## BCOs [P-6m2]
PET-OMat-S (machine-learned potential) results
cell volume (Z = 1): 28.58 Å³
volume per atom: 9.526 Å³